Simulation summary

Formula, Space group, Method, Remark, Maximum spin polarization of the current over all directions [%], max. AM spin splitting [eV], Mean altermagnetic band splitting [eV]
Ge2VO6, "C2/c, No. 15", r2SCAN+U, not an altermagnet, 0.00, 0.00, 0.000
TiVSiO5, "C2/c, No. 15", r2SCAN+U, not an altermagnet, 0.00, 0.00, 0.000
spinel cobalt gallate, -, r²SCAN, not an altermagnet, 0.00, 0.00, 0.000
MnTiO4, "I41md, No. 109", r²SCAN, not an altermagnet, 0.00, 0.00, 0.000
LaCo9Si4, "I4/mcm, No. 140", r²SCAN, not an altermagnet, 0.00, 0.00, 0.000